DFT results

- Zn3BeTe4 (P-43m, No. 215), mobile electrons: r2SCAN + spin-orbit coupling max. power factor/τ (Seebeck magnitude ≥ 100 μV/K, T = 300 K) 14 ×10¹⁰ W/(m K² s), max. power factor/τ (Seebeck magnitude ≥ 100 μV/K, T = 600 K) 53 ×10¹⁰ W/(m K² s)
- C2F4 (tetrafluoroethylene) (P21/c, No. 14), at 2 GPa: HSE06+D3 theoretical band gap 6.7 eV
- Ti2Rh(001) slab (Cmcm, No. 63), 4.3 Å film: HSE theoretical band gap 0.0 eV [experimental value: bulk Ti2Rh (phase not stated): band gap = 0 eV (a metal, no gap)]
- Fr8AmO6 (R-3, No. 148): r2SCAN+rVV10 ΔE_f -1.5 eV atom⁻¹
- Cu2ZnSnSe4 (CZTSe) (I-42m, No. 121), point defect Ru_Cu, 1 in 8: GGA-PBEsol (remark: doubtful) substitution energy E_sub 2.2 eV
- Sr3PbCl8 (I4/mmm, No. 139): HSE theoretical band gap 5.4 eV
- Ba2SrMgS4 (Cmmm, No. 65): DFT-LDA ΔE_f -2.1 eV atom⁻¹
- PdPt9Zn2 (P4/mmm, No. 123): r²SCAN shear modulus G 74.6 GPa, Young's modulus 203 GPa, Poisson's ratio σ 0.36, ρ_calc 18.5 g/cm3, bulk modulus B 241 GPa, universal anisotropy factor A_U 0.49
- CaBiRh2O6 (R3, No. 146): r²SCAN Ca 3d projected DOS at the Fermi level (states/eV per Ca atom) 0.023, Bi 6s projected DOS at the Fermi level (states/eV per Bi atom) 0.19, Bi 6p projected DOS at the Fermi level (states/eV per Bi atom) 0.17, Rh 4d projected DOS at the Fermi level (states/eV per Rh atom) 1.00, O 2p projected DOS at the Fermi level (states/eV per O atom) 0.28
- ScFe2BP (I4mm, No. 107): r2SCAN + spin-orbit coupling spin magnetization 0.92 T
- SiC (P63mc), Li migration by the interstitial mechanism, 4H, charge +1: r²SCAN migration energy in the (0 0 1) plane 2.01 eV, upper bound to the energy barrier for migration in three dimensions 2.06 eV
- CsKHgF6 (P3m1, No. 156): r²SCAN density of states effective mass for electrons 16 m_0, effective DOS N_c (T = 300 K) 1.6e+21 per cm³, gap to the next-higher conduction band in the same spin channel 0.04 eV, effective hole mass 22 m_0, m_dh* 18 m_0, effective DOS N_v (T = 300 K) 1.9e+21 per cm³